Computed values

## Mo₂Sr₂N₅ (space group #25)
DFT (r2SCAN) results
field gradient Vzz (Mo): -12.9 ×10²¹ V/m²
field gradient's asymmetry (Mo): 0.72
quadrupole coupling size (Mo): 6.84 MHz
highest NQR line (Mo): 1.89 MHz

## NaSbBr4 (space group C2/c)
r²SCAN+rVV10 results
field gradient Vzz (Na): -0.36 ×10²¹ V/m²
field gradient's asymmetry (Na): 0.86
quadrupole coupling size (Na): 0.909 MHz
highest NQR line (Na): 0.508 MHz
field gradient Vzz (Sb): 11.9 ×10²¹ V/m²
field gradient's asymmetry (Sb): 0.94

## Bi₂Pt₄Ti₃Sb₂ (space group #121)
DFT (r2SCAN) results
field gradient Vzz (Bi): 13.5 ×10²¹ V/m²
field gradient's asymmetry (Bi): 0.04
quadrupole coupling size (Bi): 138 MHz
highest NQR line (Bi): 23.0 MHz
field gradient Vzz (Sb): -8.70 ×10²¹ V/m²
field gradient's asymmetry (Sb): 0.06

## PbPuAs₂O₈ (space group #12)
DFT (r2SCAN) results
field gradient Vzz (Pb): -18.5 ×10²¹ V/m²
field gradient's asymmetry (Pb): 0.45
field gradient Vzz (As): -7.59 ×10²¹ V/m²
field gradient's asymmetry (As): 0.30
quadrupole coupling size (As): 57.0 MHz
highest NQR line (As): 28.9 MHz